Simulation summary

| crystal | space group | method | constant-volume heat capacity at 50 K [J/(mol K)] | constant-volume heat capacity at 100 K [J/(mol K)] | constant-volume heat capacity at 200 K [J/(mol K)] | constant-volume heat capacity at 298 K [J/(mol K)] | constant-volume heat capacity at 600 K [J/(mol K)] | constant-volume heat capacity at 1000 K [J/(mol K)] |
|---|---|---|---|---|---|---|---|---|
| MgZr$_2$N | R$\bar{3}$m, #166 | r²SCAN | 15.2 | 46.0 | 75.6 | 86.8 | 96.0 | 98.4 |
| Cu2CdGeSeS3 | Cm | r²SCAN | 62.4 | 117.6 | 168.0 | 184.0 | 195.2 | 198.4 |
| ErCrO$_4$ | I4$_1$22, #98 | r²SCAN+U | 18.6 | 52.2 | 92.4 | 112.2 | 136.8 | 144.6 |
| Y2NiB4O10 | P21/c | r²SCAN+U | 15 | 68 | 172 | 248 | 357 | 398 |
| HfB12 | Fm-3m | r²SCAN | 18 | 42 | 104 | 164 | 261 | 299 |
| SrLaO2(O2) | Cm | r²SCAN | 30.6 | 72.0 | 112.2 | 127.2 | 141.6 | 146.4 |
| TlIn$_3$S$_5$ | C2/m, #12 | r²SCAN | 78.3 | 140.4 | 193.5 | 209.7 | 220.5 | 223.2 |
| YMg$_2$Ni$_9$ | R$\bar{3}$m, #166 | r²SCAN | 54 | 163 | 251 | 276 | 293 | 298 |